{"formula": "ZrP2O7", "sg": "Pnnm", "xc": "DFT-r2SCAN", "remark": "has imaginary modes; without LO-TO splitting", "highest Γ-point phonon frequency [cm⁻¹]": 1285}
{"formula": "Sc3Na2RbS6", "sg": "Cm", "xc": "HSE12", "remark": "without LO-TO splitting", "highest Γ-point phonon frequency [cm⁻¹]": 359}
{"formula": "ordered CdTe0.75Se0.25", "sg": "P-43m", "xc": "r2SCAN+rVV10", "remark": "without LO-TO splitting", "highest Γ-point phonon frequency [cm⁻¹]": 168}
{"formula": "Ni4Ta", "sg": "I4/m", "xc": "MACE-MPA-0 (machine-learned potential)", "remark": "without LO-TO splitting", "highest Γ-point phonon frequency [cm⁻¹]": 209}